First-principles data

* Al₇BN₈ (Cm), Pᵢ center: HSE (-/3-) defect level below the bottom of the conduction band 0.96 eV
* γ-tin nitride, Snᵢ center: r²SCAN with HSE06 band edges (remark: further charges may be stable) (+/0) defect level below the bottom of the conduction band 0.01 eV
* cubic gallium arsenide, Liᵢ center: HSE (+/0) defect level below the bottom of the conduction band 0.00 eV
* Ge₄TeSe₃ (R3m), F_Se center: HSE (+/0) defect level below the bottom of the conduction band 0.00 eV
* wurtzite aluminum nitride, Auᵢ center: r²SCAN with HSE06 band edges (remark: further charges may be stable) (+/-) defect level below the bottom of the conduction band 1.39 eV
* cubic scandium oxide (Ia3̄), Feᵢ center: HSE (remark: further charges may be stable) (4+/3+) defect level below the bottom of the conduction band 5.34 eV, (3+/2+) defect level below the bottom of the conduction band 3.95 eV